Nb4C3O2 in R-3m was studied in r²SCAN, where its r2SCAN resistivity of a square wire of width 8 nm at room temperature equals 107.6 micro-ohm cm.